Calculated properties

1. hexagonal CdS, P_S: r2SCAN+rVV10 with HSE06 band edges (remark: further charges may be stable) luminescence band width at 300 K for capture of an electron by the defect with charge 0 0.27 eV
2. ReK2I6 (P21/c): r2SCAN+rVV10 magnitude of C_Q(Re) 67.6 MHz, highest ν_NQR(Re) 19.6 MHz